Q: What does r²SCAN give for orthorhombic ZnSrP$_{14}$ (Pnma)?
A: The electron effective mass m$_n$* (density of states) is 3.6 m₀, the conduction-band effective DOS at room temperature is 1.7e+20 cm^-3, the energy of the next conduction band above the lowest one is 0.00 eV, the hole effective mass m$_p$* is 2.1 m₀, the hole DOS effective mass is 1.8 m₀ and the hole effective density of states (Nv) at room temperature is 5.9e+19 cm^-3.

Task: estimate the r²SCAN result for hexagonal CsF$_5$ (P6$_3$/mmc).
Answer: electron effective mass m$_n$* (density of states) 14 m₀, conduction-band effective DOS at room temperature 1.3e+21 cm^-3, energy of the next conduction band above the lowest one 0.33 eV, hole effective mass m$_p$* 9.3 m₀, hole DOS effective mass 17 m₀ and hole effective density of states (Nv) at room temperature 1.8e+21 cm^-3

Task: estimate the r2SCAN+rVV10 result for tetragonal Cs$_5$HBr$_4$ (I4/mmm).
Answer: electron effective mass m$_n$* (density of states) 0.68 m₀, conduction-band effective DOS at room temperature 1.4e+19 cm^-3, energy of the next conduction band above the lowest one 0.20 eV, hole effective mass m$_p$* 2.3 m₀, hole DOS effective mass 3.9 m₀ and hole effective density of states (Nv) at room temperature 1.9e+20 cm^-3

Task: estimate the r2SCAN+rVV10 result for monoclinic C$_8$H$_4$FNO$_2$ (P2$_1$/c).
Answer: electron effective mass m$_n$* (density of states) 13 m₀, conduction-band effective DOS at room temperature 1.2e+21 cm^-3, energy of the next conduction band above the lowest one 0.00 eV, hole effective mass m$_p$* 17 m₀, hole DOS effective mass 13 m₀ and hole effective density of states (Nv) at room temperature 1.2e+21 cm^-3

Q: What does r2SCAN+U give for tetragonal NiRa$_2$F$_6$ (I4/mmm)?
A: The electron effective mass m$_n$* (density of states) is 8.0 m₀, the conduction-band effective DOS at room temperature is 5.6e+20 cm^-3, the energy of the next same-spin conduction band above the lowest conduction band is 0.40 eV, the hole effective mass m$_p$* is 16 m₀, the hole DOS effective mass is 14 m₀ and the hole effective density of states (Nv) at room temperature is 1.3e+21 cm^-3.

Task: estimate the r2SCAN+rVV10 result for Cl₆NaPbTl (P3̄1c).
Answer: electron effective mass m$_n$* (density of states) 7.0 m₀, conduction-band effective DOS at room temperature 4.7e+20 cm^-3, energy of the next conduction band above the lowest one 0.00 eV, hole effective mass m$_p$* 6.4 m₀, hole DOS effective mass 16 m₀ and hole effective density of states (Nv) at room temperature 1.6e+21 cm^-3

Task: estimate the r²SCAN result for Ge2Ta2O8(SO4) (Cc).
Answer: electron effective mass m$_n$* (density of states) 11 m₀, conduction-band effective DOS at room temperature 8.7e+20 cm^-3, energy of the next conduction band above the lowest one 0.00 eV, hole effective mass m$_p$* 7.1 m₀, hole DOS effective mass 8.3 m₀ and hole effective density of states (Nv) at room temperature 6e+20 cm^-3

Task: estimate the r2SCAN+U+rVV10 result for monoclinic Co$_2$YRbCl$_8$ (C2/m).
Answer: electron effective mass m$_n$* (density of states) 16 m₀, conduction-band effective DOS at room temperature 1.7e+21 cm^-3, energy of the next same-spin conduction band above the lowest conduction band 0.23 eV, hole effective mass m$_p$* 15 m₀, hole DOS effective mass 16 m₀ and hole effective density of states (Nv) at room temperature 1.7e+21 cm^-3